Computed values

DFT (LDA) gives ScInN₂ [#122] a volume of the unit cell of 230.2 Å³ and a number of atoms in the cell of 16.